Ba2Ga6O11 [Pnnm], Si on Ga's site, site 8h at 0.11 0.29 0.21 | HSE06 | transition level ε(+/0) measured from the VBM 4.51 eV | donor ionization energy (+/0) 0.03 eV
Sr4Ca5 [I4/mmm] | r²SCAN | saturation magnetization 0.036 T | spin polarization at the Fermi level -20 %
monoclinic CrInS2 [Cm, No. 8] | r²SCAN | computed bandgap volume deformation potential αV 2.65 eV | computed hydrostatic deformation potential of the lowest direct gap (dE/d ln V) 3.09 eV | logarithmic volume derivative of the magnetic moment 0.11
tetragonal MnMg3Te4 [P-4m2, No. 115] | r2SCAN+rVV10 | frequency of the most intense infrared-active mode 241 cm⁻¹ | maximum IR mode intensity 1020 km/mol per formula unit | total integrated infrared absorption intensity per unit volume 7.04 km/mol per Å³ | relative contribution of the strongest band to the total infrared intensity 55 % | highest zone-centre vibrational wavenumber excluding the longitudinal-optical (LO) shift 291 cm⁻¹